DFT results

ZrPt2S4Se2 [P3m1] was studied in r2SCAN+rVV10, where its theoretical density equals 6.785 g/cm3, its mean NN distance equals 2.480 Å, its length of lattice vector a equals 3.634 Å, its c-axis lattice parameter equals 16.43 Å and its ⟨d_NN⟩ (Zr site, 6-fold coordination) equals 2.610 Å.
Within r²SCAN, GaTiVO6 [P4_2nm] is found to have a theoretical density of 4.88 g/cm3.
SnTa(PO4)3 [R3c] was studied in r²SCAN, where its theoretical density equals 3.98 g/cm3.
MnCrTiO6 [P42nm] was studied in r2SCAN+U, where its theoretical density equals 4.75 g/cm3.
Mg9W12(OH)2S24Br16 [P3] was studied in r²SCAN, where its theoretical density equals 5.11 g/cm3, its E_hull (compound itself excluded from the hull) equals 15 meV atom⁻¹ and its cohesive energy of the solid equals 4.55 eV atom⁻¹.
Within r²SCAN, Gd15CuO24 [R-3] is found to have a theoretical density of 7.58 g/cm3, an E_hull (compound itself excluded from the hull) of 49 meV atom⁻¹ and a cohesive energy of the solid of 6.80 eV atom⁻¹.
Mg2Si [Fm-3m] was studied in r²SCAN, where its theoretical density equals 2.00 g/cm3, its E_hull (compound itself excluded from the hull) equals -85 meV atom⁻¹ and its cohesive energy of the solid equals 2.90 eV atom⁻¹. Measurements on Mg2Si (Fm-3m) find a density of 2 g/cm³ (300 K, X-ray).
Within PBEsol, AgBiS [P1] (at 8 GPa) is found to have a theoretical density of 9.657 g/cm3, a mean NN distance of 2.597 Å, a shortest Ag–neighbor distance in the first coordination shell of 2.490 Å, a d_max from Ag to its first coordination shell of 2.743 Å and a ΔV/V of -19.75 %.
La4CuAu2As8 [C2] was studied in r²SCAN, where its theoretical density equals 7.54 g/cm3, its E_hull (compound itself excluded from the hull) equals 64 meV atom⁻¹, its cohesive energy of the solid equals 4.25 eV atom⁻¹ and its electronic DOS g(E_F) equals 0.35 per eV per atom.
glassy Ti0.6Ta0.35Al0.05O2.15 was studied in r2SCAN+rVV10 (remark: a learned potential made the glass), where its density (d) equals 5.550 g/cm3, its Young modulus equals 105.455 GPa, its mean cation coordination number equals 5.616, its average bond length equals 1.945 Å and its formation energy per atom equals -3.178 eV atom⁻¹.
Within r²SCAN, Sc2WN4 [Fd-3m] is found to have a theoretical density of 6.43 g/cm3 and a cohesive energy of the solid of 6.44 eV atom⁻¹.
Within r²SCAN, Tb6InSi2 [Immm] is found to have a theoretical density of 7.80 g/cm3, an E_hull (compound itself excluded from the hull) of -3 meV atom⁻¹ and an electronic DOS g(E_F) of 0.60 per eV per atom.